According to PBEsol, Ba2GeTe5 [Cm, No. 8] has an average distance between Ba and its 10 nearest neighbours of 3.692 angstrom.